Computed values

MgZnO<sub>2</sub> [C2/m, no. 12] by DFT (PBEsol) => unit cell volume 305.5 Å³, number of atoms in the cell 32
InFeBr6 [P-1] by HSE06 hybrid DFT => conventional cell volume 225.4 Å³, number of atoms in the cell 8
La<sub>2</sub>Au<sub>6</sub>Al [P-3m1, no. 164] by DFT-LDA => unit cell volume (Z = 1) 185.2 Å³
CdHgZn2S4 [P-42m] by vdW-DF2 => unit-cell volume 199.9 Å³, number of formula units Z 1, volume per atom 24.99 Å³
Ba2OCl2 [Cmmm] by r2SCAN meta-GGA => unit cell volume 279.9 Å³, number of formula units Z 2, volume per atom 27.99 Å³
MoCu2 [P6/mmm] by rSCAN => unit-cell volume 38.40 Å³, number of atoms in the cell 3, volume per atom 12.80 Å³
Zr<sub>2</sub>CoAs<sub>2</sub> [P6<sub>3</sub>/mmc, no. 194] by r2SCAN meta-GGA => unit cell volume 174.3 Å³, number of formula units Z 2, volume per atom 17.43 Å³
Sr<sub>3</sub>Cu<sub>2</sub>Sc<sub>2</sub>O<sub>5</sub>S<sub>2</sub> [I4/mmm, no. 139] by r²SCAN0 => volume of the conventional unit cell (Z = 2) 426.7 Å³
TiWS2Se2 [P-3m1] by HSE06+D3(BJ) => unit-cell volume (Z = 2) 222.0 Å³
Tl<sub>3</sub>(OH)<sub>2</sub>Cl [C2/m, no. 12] by vdW-DF-cx => unit cell volume 292.0 Å³, number of formula units Z 2
La<sub>2</sub>SbCl<sub>2</sub> [R-3m, no. 166] by vdW-DF3-opt2 => unit cell volume (hexagonal axes, 15 atoms) 468.4 Å³
KAgC<sub>2</sub> [P4/mmm, no. 123] by r2SCAN meta-GGA => cell volume 95.69 Å³, number of formula units Z 1, volume per atom 23.92 Å³
Cu<sub>2</sub>CdSiSTe<sub>2</sub>Se [Cm, no. 8] by PET-OMat-S (machine-learned potential) => unit cell volume 396.9 Å³, number of formula units Z 2
monoclinic perovskite BiMnO<sub>3</sub> [C2/c, no. 15] by DFT (PBE) => unit cell volume 500.0 Å³, number of formula units Z 8
MnFe<sub>6</sub> [C2/m, no. 12] by MACE-MPA-0 (machine-learned potential) => unit cell volume (14 atoms) 150.9 Å³
SnGe<sub>3</sub>S<sub>2</sub>Se<sub>6</sub> [Pm, no. 6] by rVV10 => unit cell volume (12 atoms) 283.6 Å³
Cs<sub>2</sub>MnF<sub>6</sub> [Fm-3m, no. 225] by PET-OMat-S (machine-learned potential) => cell volume V 768.1 Å³, number of formula units Z 4
Hf<sub>4</sub>ZrS<sub>2</sub>Se<sub>8</sub> [P-3m1, no. 164] by PET-OMAD-S+D3(BJ) (machine-learned potential) => volume of the unit cell 330.7 Å³, number of formula units Z 1
BeY<sub>2</sub>P<sub>2</sub>S [P-6m2, no. 187] by DFT (PBE) => volume of the unit cell (Z = 1) 150.9 Å³
Cu<sub>3</sub>Si<sub>3</sub>B<sub>2</sub> [P-1, no. 2] by r2SCAN meta-GGA => cell volume (48 atoms) 616.3 Å³
LaPd5 [P6/mmm] by DFT (PBE) => cell volume (6 atoms) 113.0 Å³
RbScTe<sub>2</sub> [R-3m, no. 166] by DFT (PBEsol) => unit-cell volume (hexagonal axes, Z = 3) 393.8 Å³
tetragonal Ru<sub>2</sub>Ge<sub>3</sub> by r²SCAN+rVV10 => unit cell volume 302.6 Å³, number of atoms in the cell 20, volume per atom 15.13 Å³
Cu<sub>4</sub>SnP<sub>10</sub> [R3m, no. 160] by PET-OMat-S (machine-learned potential) => unit cell volume (hexagonal axes, Z = 3) 827.7 Å³